DFT results

amorphous Si19.4Al12.7La5.2O56.4N6.3 by r2SCAN+rVV10 (remark: a learned potential made the glass; this method failed its lab check; its conductivities tend to be low) => Allen-Feldman thermal conductivity at 100 K 0.396 W/mK, Allen-Feldman thermal conductivity at 150 K 0.567 W/mK, Allen-Feldman thermal conductivity at 200 K 0.691 W/mK, Allen-Feldman thermal conductivity at 250 K 0.781 W/mK, Allen-Feldman thermal conductivity at 400 K 0.940 W/mK, Allen-Feldman thermal conductivity at 500 K 0.996 W/mK
amorphous S-Ge-Te-P (32 at.% Ge, 18 at.% Te and 12 at.% P, balance S) by r2SCAN+rVV10 (remark: a learned potential made the glass; this method failed its lab check; its conductivities tend to be low) => Allen-Feldman thermal conductivity at 100 K 0.152 W/mK, Allen-Feldman thermal conductivity at 150 K 0.165 W/mK, Allen-Feldman thermal conductivity at 200 K 0.172 W/mK, Allen-Feldman thermal conductivity at 250 K 0.175 W/mK, Allen-Feldman thermal conductivity at 400 K 0.179 W/mK, Allen-Feldman thermal conductivity at 500 K 0.180 W/mK
amorphous Se-Ge (43 at.% Ge, balance Se) by r2SCAN+rVV10 (remark: a learned potential made the glass; this method failed its lab check; its conductivities tend to be low) => Allen-Feldman thermal conductivity at 600 K 0.187 W/mK
amorphous tantalum aluminum hafnium oxide (Ta0.48Al0.27Hf0.25O2.105) by r2SCAN+rVV10 (remark: a learned potential made the glass; this method failed its lab check; its conductivities tend to be low) => Allen-Feldman thermal conductivity at 100 K 0.348 W/mK, Allen-Feldman thermal conductivity at 150 K 0.483 W/mK, Allen-Feldman thermal conductivity at 200 K 0.586 W/mK, Allen-Feldman thermal conductivity at 250 K 0.665 W/mK, Allen-Feldman thermal conductivity at 400 K 0.803 W/mK, Allen-Feldman thermal conductivity at 500 K 0.849 W/mK
amorphous Al61Si25Ti14 oxide by r2SCAN+rVV10 (remark: a learned potential made the glass; this method failed its lab check; its conductivities tend to be low) => Allen-Feldman thermal conductivity at 100 K 0.490 W/mK, Allen-Feldman thermal conductivity at 150 K 0.746 W/mK, Allen-Feldman thermal conductivity at 200 K 0.940 W/mK, Allen-Feldman thermal conductivity at 250 K 1.08 W/mK, Allen-Feldman thermal conductivity at 400 K 1.33 W/mK, Allen-Feldman thermal conductivity at 500 K 1.41 W/mK
amorphous lanthanum aluminum hafnium oxide (La0.45Al0.39Hf0.16O1.58) by r2SCAN+rVV10 (remark: a learned potential made the glass; this method failed its lab check; its conductivities tend to be low) => Allen-Feldman thermal conductivity at 100 K 0.392 W/mK, Allen-Feldman thermal conductivity at 150 K 0.538 W/mK, Allen-Feldman thermal conductivity at 200 K 0.644 W/mK, Allen-Feldman thermal conductivity at 250 K 0.718 W/mK, Allen-Feldman thermal conductivity at 400 K 0.835 W/mK, Allen-Feldman thermal conductivity at 500 K 0.871 W/mK
amorphous Sn76In24 oxide by r2SCAN+rVV10 (remark: a learned potential made the glass; this method failed its lab check; its conductivities tend to be low) => Allen-Feldman thermal conductivity at 100 K 0.454 W/mK, Allen-Feldman thermal conductivity at 150 K 0.607 W/mK, Allen-Feldman thermal conductivity at 200 K 0.715 W/mK, Allen-Feldman thermal conductivity at 250 K 0.790 W/mK, Allen-Feldman thermal conductivity at 400 K 0.908 W/mK, Allen-Feldman thermal conductivity at 500 K 0.944 W/mK
amorphous SiC0.724 (2.481 g/cc) by r2SCAN+rVV10 (remark: a learned potential made the glass; this method failed its lab check; its conductivities tend to be low) => Allen-Feldman thermal conductivity at 600 K 1.15 W/mK
amorphous Si40.3Zr2.1O2.9N54.7 by r2SCAN+rVV10 (remark: a learned potential made the glass; this method failed its lab check; its conductivities tend to be low) => Allen-Feldman thermal conductivity at 100 K 0.461 W/mK, Allen-Feldman thermal conductivity at 150 K 0.764 W/mK, Allen-Feldman thermal conductivity at 200 K 1.01 W/mK, Allen-Feldman thermal conductivity at 250 K 1.19 W/mK, Allen-Feldman thermal conductivity at 400 K 1.52 W/mK, Allen-Feldman thermal conductivity at 500 K 1.63 W/mK
amorphous tantalum gallium barium oxide (Ta0.67Ga0.19Ba0.14O2.1) by r2SCAN+rVV10 (remark: a learned potential made the glass; this method failed its lab check; its conductivities tend to be low) => Allen-Feldman thermal conductivity at 100 K 0.343 W/mK, Allen-Feldman thermal conductivity at 150 K 0.451 W/mK, Allen-Feldman thermal conductivity at 200 K 0.529 W/mK, Allen-Feldman thermal conductivity at 250 K 0.587 W/mK, Allen-Feldman thermal conductivity at 400 K 0.687 W/mK, Allen-Feldman thermal conductivity at 500 K 0.720 W/mK
amorphous Al20Si11.5Hf9.4O33.7N25.4 by r2SCAN+rVV10 (remark: a learned potential made the glass; this method failed its lab check; its conductivities tend to be low) => Allen-Feldman thermal conductivity at 600 K 1.20 W/mK
amorphous Si50Li23Al15Sr12 oxide by r2SCAN+rVV10 (remark: a learned potential made the glass; this method failed its lab check; its conductivities tend to be low) => Allen-Feldman thermal conductivity at 100 K 0.430 W/mK, Allen-Feldman thermal conductivity at 150 K 0.604 W/mK, Allen-Feldman thermal conductivity at 200 K 0.728 W/mK, Allen-Feldman thermal conductivity at 250 K 0.817 W/mK, Allen-Feldman thermal conductivity at 400 K 0.969 W/mK, Allen-Feldman thermal conductivity at 500 K 1.02 W/mK
amorphous titanium niobium lead oxide (Ti0.74Nb0.2Pb0.06O2.04) by r2SCAN+rVV10 (remark: a learned potential made the glass; this method failed its lab check; its conductivities tend to be low) => Allen-Feldman thermal conductivity at 600 K 1.23 W/mK
amorphous Al-Y-K-O (cation ratio Al:Y:K = 77:12:11) by r2SCAN+rVV10 (remark: a learned potential made the glass; this method failed its lab check; its conductivities tend to be low) => Allen-Feldman thermal conductivity at 100 K 0.456 W/mK, Allen-Feldman thermal conductivity at 150 K 0.679 W/mK, Allen-Feldman thermal conductivity at 200 K 0.844 W/mK, Allen-Feldman thermal conductivity at 250 K 0.965 W/mK, Allen-Feldman thermal conductivity at 400 K 1.17 W/mK, Allen-Feldman thermal conductivity at 500 K 1.24 W/mK
amorphous As32Ge32Se36 by r2SCAN+rVV10 (remark: a learned potential made the glass; this method failed its lab check; its conductivities tend to be low) => Allen-Feldman thermal conductivity at 600 K 0.186 W/mK
amorphous hafnium silicon lanthanum oxide (Hf0.58Si0.24La0.18O1.91) by r2SCAN+rVV10 (remark: a learned potential made the glass; this method failed its lab check; its conductivities tend to be low) => Allen-Feldman thermal conductivity at 600 K 0.812 W/mK
amorphous S-Ge-Sb-Se (22 at.% Ge, 20 at.% Sb and 19 at.% Se, balance S) by r2SCAN+rVV10 (remark: a learned potential made the glass; this method failed its lab check; its conductivities tend to be low) => Allen-Feldman thermal conductivity at 600 K 0.183 W/mK